Computed values

With r²SCAN, we obtain for L11 PdPt in R-3m (remark: metallic, and in good metals electrons carry most of the heat) an electron thermal conductivity k_e at 300 K (WF law) of 75 W/m·K, a K/G of 3.88, a longitudinal wave velocity of 4.32 km s⁻¹, a v_t of 1.89 km s⁻¹, a Debye velocity of 2.13 km s⁻¹, a T_Debye of 257 K and an amorphous limit of the lattice thermal conductivity of 0.74 W/m·K.
With r²SCAN, we obtain for C14 Laves phase CsNa₂ (remark: metallic, and in good metals electrons carry most of the heat) an electron thermal conductivity k_e at 300 K (WF law) of 21 W/m·K, a K/G of 1.92, a longitudinal wave velocity of 2.09 km s⁻¹, a v_t of 1.16 km s⁻¹, a Debye velocity of 1.29 km s⁻¹, a T_Debye of 99 K and an amorphous limit of the lattice thermal conductivity of 0.16 W/m·K.
Calculations on ZrTi₂Ga₄ in No. 139 with r²SCAN (remark: metallic, and in good metals electrons carry most of the heat) yield an electron thermal conductivity k_e at 300 K (WF law) of 21 W/m·K, a K/G of 1.63, a longitudinal wave velocity of 5.80 km s⁻¹, a v_t of 3.37 km s⁻¹, a Debye velocity of 3.74 km s⁻¹, a T_Debye of 437 K and an amorphous limit of the lattice thermal conductivity of 1.1 W/m·K.
With r²SCAN, we obtain for TmCd2 in P6/mmm (remark: metallic, and in good metals electrons carry most of the heat) an electron thermal conductivity k_e at 300 K (WF law) of 31 W/m·K, a K/G of 1.79, a longitudinal wave velocity of 3.49 km s⁻¹, a v_t of 1.97 km s⁻¹, a Debye velocity of 2.19 km s⁻¹, a T_Debye of 228 K and an amorphous limit of the lattice thermal conductivity of 0.51 W/m·K.